Crystal, Space group, System, Theory, Result, lab value
sodium neodymium protactinium telluride (Na3Nd2PaTe6), C2/m, -, r2SCAN+rVV10, hull distance 15 meV/atom; DOS at the Fermi level 0.51 per eV per atom; unenhanced Sommerfeld coefficient γ 14.5 mJ/(mol K²); volumetric mass density 5.79 g/cm3; non-4f contribution to the total magnetic moment 1.77 μB per formula unit; formation enthalpy with spin-orbit coupling -1.372 eV/atom, -
lanthanum gold telluride (La3AuTe2), C2/m, -, r2SCAN+rVV10, hull distance 43 meV/atom; cohesion energy 5.06 eV/atom; DOS at the Fermi level 0.89 per eV per atom; unenhanced Sommerfeld coefficient γ 12.60 mJ/(mol K²); volumetric mass density 7.38 g/cm3; formation enthalpy with spin-orbit coupling -1.486 eV/atom, -
MgNi5B2, Immm, -, r2SCAN, hull distance 86 meV/atom; cohesion energy 4.91 eV/atom; DOS at the Fermi level 0.44 per eV per atom; unenhanced Sommerfeld coefficient γ 8.24 mJ/(mol K²); volumetric mass density 6.80 g/cm3, -
chalcopyrite copper gallium selenide (CuGaSe2), I-42d, -, PBEsol, mean coefficient of linear thermal expansion at T = 300 K 7.789 ppm/°C; thermodynamic Grüneisen parameter γth at 300 K 0.905; heat capacity at constant pressure (300 K) 95.00 J/(mol K); S_298.15 144.84 J/(mol K), "linear thermal expansion coefficient 13 10⁻⁶/K (chalcopyrite, along a)"
Sc2FeCuCo4C2, I4/mmm, -, PBEsol+DMFT, Sommerfeld coefficient γ 23.31 mJ/(mol K²), -
La3AuZn intermetallic, Cmcm, -, r2SCAN, hull distance 49 meV/atom; cohesion energy 3.80 eV/atom; DOS at the Fermi level 0.75 per eV per atom; unenhanced Sommerfeld coefficient γ 8.85 mJ/(mol K²); volumetric mass density 7.73 g/cm3; formation enthalpy with spin-orbit coupling -0.470 eV/atom, -
Na3Ca3InP4, P63mc, -, r2SCAN, phonon contribution to the entropy (T = 50 K) 38 J/(mol K); phonon contribution to the entropy (T = 100 K) 122 J/(mol K); phonon contribution to the entropy (T = 200 K) 266 J/(mol K); phonon contribution to the entropy (T = 298 K) 365 J/(mol K); phonon contribution to the entropy (T = 600 K) 550 J/(mol K); phonon contribution to the entropy (T = 1000 K) 689 J/(mol K), -
vanadium molybdenum nitride (VMoN), Imma, on the lattice of TiMoN, PBEsol+DMFT, Sommerfeld coefficient γ 5.367 mJ/(mol K²), -